Computed values

Within r2SCAN, a (210)-oriented FeB-type TiB surface is found to have a work function of 4.21 eV.
Within r2SCAN, a (010)-oriented orthorhombic AuPb4 surface [Ccce, #68] is found to have a work function of 3.66 eV.
Within r2SCAN, a (110)-oriented tetragonal Sc4TiN5 surface [I4/mmm, #139] is found to have a work function of 2.61 eV.
a (01-18)-oriented rhombohedral Li3Al2 surface [R-3m, #166] was studied in r2SCAN, where its work function equals 3.34 eV.
a (101)-oriented tetragonal HfTi2Si2 surface [P4/mbm, #127] (9.0 Å film) was studied in HSE06, where its work function equals 3.65 eV.
Within r2SCAN+rVV10, a (310)-oriented tetragonal La5As4Br surface [I4/m, #87] is found to have a work function of 2.77 eV.
a (061)-oriented orthorhombic ZrTe3 surface [Cmcm, #63] was studied in r2SCAN+D4, where its work function equals 5.04 eV.
Within r2SCAN, a (001)-oriented tetragonal FeCo3Ga2 surface [P4/mmm, #123] (Ga termination above Co and Ga) is found to have a work function of 3.77 eV.
a (101)-oriented orthorhombic PrRuSn surface [Pnma, #62] (Pr termination above Sn, Pr and Ru) was studied in r2SCAN, where its work function equals 2.98 eV.
Within r2SCAN, a (110)-oriented tetragonal Mn4FeAs4 surface [I4/m, #87] is found to have a work function of 4.64 eV.
A thin (010)-oriented layer of Ga2PSb (about 7 Å thick ({11-20} on the underlying hexagonal axes), with In for the outermost Ga) was studied in PBEsol, where its work function equals 4.31 eV.
Within r2SCAN, a (001)-oriented orthorhombic TiBi2 surface [Fddd, #70] (2 Bi termination above Bi) is found to have a work function of 4.49 eV.
Within r2SCAN, a (001)-oriented tetragonal PdSe surface [P4_2/m, #84] (half a layer of Pd termination above 2 Se) is found to have a work function of 5.25 eV.
a (100)-oriented tetragonal TaMo8 surface [I4/mmm, #139] (9.4 Å film) was studied in r2SCAN, where its work function equals 3.89 eV.
a (101)-oriented tetragonal Zr2Sn surface [I4/mcm, #140] (6.6 Å film) was studied in HSE06, where its work function equals 3.50 eV.
Within r2SCAN, a (001)-oriented monoclinic CrP2 surface [C2/m, #12] (P termination above Cr) is found to have a work function of 5.18 eV.